Rb4BrCl3 (Pm-3m) was studied in DFT-PBEsol, where its CBM effective mass equals 0.40 m0.
Within DFT (LDA), orthorhombic Sn$_{2}$O$_{3}$ (#31) is found to have an ε$_{inf}$ of 6.34, a lowest optical phonon frequency at Γ of 65 cm-1, a maximum zone-center phonon frequency with LO-TO splitting of 739 cm-1 and a total width of the hyperbolic bands of 373 cm-1.
K3AuSi4 (Pmmn) was studied in DFT-PBE, where its density ρ equals 2.96 g/cc, its E$_{compound}$ − E$_{competing}$ phases equals -38 meV per atom and its cohesive energy equals 3.16 eV per atom.
rhombohedral CrFeF$_{6}$ (#148) was studied in DFT-r2SCAN, where its incompressibility equals 34 GPa.
Lu2C (R-3m) was studied in DFT-r2SCAN, where its modulus of rigidity equals 44 GPa and its tensile modulus equals 111 GPa.
orthorhombic CsIO$_{3}$ (#31) was studied in r²SCAN+rVV10, where its conduction-band density of states effective mass equals 0.66 m0, its m*$_{e}$ along the lightest axis equals 0.46 m0, its largest principal value of the conduction-band effective mass tensor equals 1.19 m0, its energy separation to the next conduction band at the CBM equals 0.41 eV, its hole DOS mass equals 0.90 m0 and its minimum eigenvalue of the hole effective-mass tensor equals 0.66 m0.
TlAlMo2O8 (P-3m1) was studied in DFT-HSE06, where its calculated smallest direct gap equals 5.32 eV.
SrEuNBr (P63mc) was studied in DFT-r2SCAN (remark: the magnetic order is undecided), where its maximum atomic magnetic moment μ$_{max}$ equals 6.69 μ_B, its magnetization equals 0.87 T and its lowest energy among non-FM spin configurations, referenced to FM equals 1 meV per magnetic atom.
Na3As-type Li$_{3}$P (+0.5% biaxial strain in the (11-20) plane) was studied in WC, where its CBM effective mass equals 0.29 m0.
Within PET-OMAD-S (machine-learned potential), tetragonal Hg$_{2}$Ir (#123) is found to have a stiffness matrix element C44 of 68.82 GPa, a Poisson's ratio from the Hill-averaged bulk and shear moduli of 0.325, a v$_{L}$ (polycrystal) of 3.514 km/s, a transverse acoustic velocity v$_{T}$ in polycrystalline form of 1.788 km/s and a Debye temperature from elastic wave velocities of 216.7 K.
Within PBE+D3(BJ), an isolated sheet of monoclinic ordered HfS$_{0.5}$Se$_{1.5}$ (#12) (3 layers) is found to have a cleavage energy E$_{cl}$ of 0.45 J/m².
In4P3Sb (I-42m) was studied in PET-OMAD-S (machine-learned potential), where its mean atomic volume equals 27.4 Å³/atom.
hexagonal NbS (#187) was studied in linear response in PBEsol, where its electron-phonon coupling strength equals 1.11.
AuAl3 (P63/mmc) was studied in PET-OMat-S (machine-learned potential), where its enthalpy of formation equals -0.03 eV per atom.
hexagonal Pd$_{5}$Sr (#191) (on the lattice of SrAg5) was studied in DFT (LDA), where its DOS near E$_{F}$ (about ±0.2 eV) equals 1.066 states/eV per atom.
rhombohedral ZrKO$_{2}$ (#166) was studied in r²SCAN, from the optical spectrum, where its ω$_{p}$,intra equals 4.03 eV.
Within rev-vdW-DF2, monoclinic NbOCl$_{2}$ (#5) is found to have a magnetic moment per atom of 0.00 μB per atom.
Within r²SCAN+U, monoclinic VRuO$_{2}$F$_{6}$ (#4) is found to have a density ρ of 3.86 g/cc.
MnBr2 (Pn-3m) was studied in r²SCAN+U+rVV10, where its maximum atomic magnetic moment μ$_{max}$ equals 4.39 μ_B, its magnetization equals 0.00 T and its lowest energy among non-FM spin configurations, referenced to FM equals -34 meV per magnetic atom. Measurements on MnBr2 (trigonal, P-3m1) find an ordered moment of 5 μB (for Mn, 1.35 K).
YbNiH3 (Pm-3m) was studied in DFT-r2SCAN, where its mean atomic volume equals 8.5 Å³/atom.
Within DFT-r2SCAN, monoclinic ScLi$_{3}$Br$_{6}$ (#12) (remark: without LO-TO splitting) is found to have a highest phonon wavenumber at q = 0 (without LO–TO splitting) of 323 cm-1.
Within DFT (LDA), rhombohedral HgSiSb$_{2}$ (#160) (at 1.5 GPa) is found to have a calculated band-gap energy of 0.00 eV.
Within DFT-PBE, rhombohedral ordered Mg$_{0.5}$Zn$_{0.5}$Se (#160) is found to have a calculated band-gap energy of 1.56 eV.
Within DFT-PBEsol, rhombohedral HfSiC$_{2}$ (#160) (-1.2% biaxial strain in the (0001) plane) is found to have an elastic strain energy of 4.143 meV per atom and a mean in-plane normal stress in the tension-positive convention of -4.301 GPa.
tetragonal GaOI (#129) was studied in DFT-HSE06, where its calculated band-gap energy equals 1.06 eV.
A sheet of CuGaI4 (C2/m) (2 layers) was studied in PBE+D3(BJ), where its cleavage energy E$_{cl}$ equals 0.27 J/m².
Within PET-MAD-S 1.6 (machine-learned potential), tetragonal TaHfC$_{2}$(110) surface (#123) (6.8 Å film) is found to have a surface energy per unit area of 1.74 J/m².
tetragonal Al$_{4}$Cu$_{2}$CoFe$_{2}$ (#139) was studied in DFT-r2SCAN, where its magnetic moment per atom equals 0.00 μB per atom.
Within DFT-r2SCAN, cubic InCoNa$_{2}$H$_{6}$ (#225) is found to have a CBM effective mass of 0.24 m0.
Ni2ZrTe2 (P-3m1) was studied in DFT-PBE, where its enthalpy of formation equals -0.50 eV per atom.
Within PET-MAD-S 1.6 (machine-learned potential), rhombohedral MoWHfC$_{2}$ (#160) is found to have a stiffness matrix element C44 of 148.6 GPa, a Poisson's ratio from the Hill-averaged bulk and shear moduli of 0.272, a v$_{L}$ (polycrystal) of 5.721 km/s, a transverse acoustic velocity v$_{T}$ in polycrystalline form of 3.203 km/s and a Debye temperature from elastic wave velocities of 457.7 K.
Within DFT-PBEsol, antifluorite Rb2S (Fm-3m) (-1.6% biaxial strain in the (001) plane) is found to have a v$_{L}$ (polycrystal) of 3.170 km/s, a transverse acoustic velocity v$_{T}$ in polycrystalline form of 1.627 km/s and a Debye temperature from elastic wave velocities of 163.6 K.